{"formula": "LaYAl2O6", "sg": "P4/mmm", "xc": "PET-OMat-S (machine-learned potential)", "unit cell volume [Å³]": 106.5, "number of formula units Z": 1}
{"formula": "TiS2", "sg": "Pbcn", "xc": "MACE-MPA-0 (machine-learned potential)", "unit cell volume [Å³]": 233.6, "number of formula units Z": 4, "volume per atom [Å³]": 19.47}
{"formula": "Mo4SiCN2", "sg": "Pmm2", "xc": "HSE06", "unit cell volume (8 atoms) [Å³]": 89.05}
{"formula": "Y4N2STeSe", "sg": "P1", "xc": "PBEsol", "unit cell volume [Å³]": 201.1, "number of atoms in the cell": 9, "volume per atom [Å³]": 22.34}
{"formula": "Nb3MoS5Se3", "sg": "Cm", "xc": "PBE+D3(BJ)", "unit cell volume [Å³]": 462.5, "number of formula units Z": 2}
{"formula": "RbNaCdS2", "sg": "I-4m2", "xc": "PBEsol", "unit cell volume [Å³]": 258.9, "number of atoms in the cell": 10}
{"formula": "Li2GeF6", "sg": "R3", "xc": "PET-MAD-S 1.6 (machine-learned potential)", "unit cell volume (hexagonal axes) [Å³]": 286.7, "number of atoms in the cell": 27, "volume per atom [Å³]": 10.62}
{"formula": "TiWCu", "sg": "P4/nmm", "xc": "vdW-DF2", "unit cell volume [Å³]": 94.37, "number of formula units Z": 2, "volume per atom [Å³]": 15.73}
{"formula": "K2NiF4-type Ba2RuO4", "xc": "r²SCAN", "unit cell volume (Z = 2) [Å³]": 214.2, "volume per atom [Å³]": 15.30}
{"formula": "Zn3HgS2Se2", "sg": "C2", "xc": "r2SCAN+D3(BJ)", "unit cell volume [Å³]": 355.1, "number of formula units Z": 2}
{"formula": "ZnGeF4", "sg": "P21", "xc": "r²SCAN", "unit cell volume [Å³]": 995.8, "number of formula units Z": 12}
{"formula": "MgHgZn2S4", "sg": "I-42m", "xc": "r²SCAN", "unit cell volume [Å³]": 348.0, "number of atoms in the cell": 16}
{"formula": "MgPbSSe", "sg": "R3m", "xc": "PBEsol", "unit cell volume (hexagonal axes, Z = 3) [Å³]": 274.3, "volume per atom [Å³]": 22.86}
{"formula": "W3Te2", "sg": "I4/mmm", "xc": "optB86b-vdW", "unit cell volume [Å³]": 203.4, "number of atoms in the cell": 10}
{"formula": "LiBC", "sg": "P-6m2", "xc": "r²SCAN", "unit cell volume (3 atoms) [Å³]": 22.98}
{"formula": "Sc2HfAu", "sg": "P4/mmm", "xc": "HSE06", "unit cell volume [Å³]": 86.43, "number of formula units Z": 1, "volume per atom [Å³]": 21.61}